Simulation summary

r2SCAN meta-GGA run on orthorhombic PrRhC2 [No. 38] finished: N(EF) = 0.18 per eV per atom
r2SCAN+rVV10 run on monoclinic Cs3AmO2Cl4 [No. 15] finished: local magnetic moment on Am = 3.43 μ_B, local magnetic moment on O = -0.20 μ_B
r2SCAN+rVV10 run on orthorhombic OsOF3 [No. 63] finished: formation energy per atom = -1.76 eV/atom
r2SCAN meta-GGA run on NiPtGe2 [Pmn21] finished: volume-normalised absorption cross-section of a small spherical particle in water over 400–700 nm = 13 μm²/μm³, volume-normalised absorption cross-section of a small spherical particle in water over 700–1350 nm = 5.4 μm²/μm³